DFT results

Q: What does PET-MAD-S 1.6+D3(BJ) (machine-learned potential) give for GeCl2F2 [Fdd2]?
A: The ΔH_f is -1.83 eV per atom.

Q: What does r2SCAN give for a randomly substituted solid solution of MnₓGa₁₋ₓNi (x = 0.233) [#221]?
A: The ΔH_f is -0.36 eV per atom.

Q: What does r2SCAN give for ScPo [P63/mmc]?
A: The ΔH_f is -0.95 eV per atom.

Q: What does r2SCAN give for Sn₄Pt₃PdSr₂ [#115]?
A: The ΔH_f is -0.84 eV per atom.

Task: estimate the LDA result for rocksalt gadolinium monoarsenide.
Answer: ΔH_f -1.57 eV per atom
When it is measured, the formation enthalpy is -1.61 eV/atom (NaCl structure).

Q: What does PBEsol give for Ga₂SbBi [#122]?
A: The ΔH_f is -0.03 eV per atom.

Task: estimate the HSE06 result for Cu₂AlYO₂Se₂ [#99] (remark: doubtful: it includes the strain energy of another functional's geometry).
Answer: ΔH_f -1.69 eV per atom

Task: estimate the r2SCAN+rVV10 result for SnAlBa₂S₅ [#36].
Answer: ΔH_f -1.61 eV per atom

Q: What does HSE06 give for Ta₃ZrSi₂ [#42] (remark: doubtful: it includes the strain energy of another functional's geometry)?
A: The ΔH_f is -0.69 eV per atom.

Q: What does BLYP give for caesium sodium bismuth chloride (Cs₂NaBiCl₆) [#225]?
A: The ΔH_f is -1.68 eV per atom.

Task: estimate the r2SCAN result for Zn₂PtBa [#160].
Answer: ΔH_f -0.60 eV per atom

Task: estimate the LDA result for Ti₃WSi₃Ge [#6].
Answer: ΔH_f -0.43 eV per atom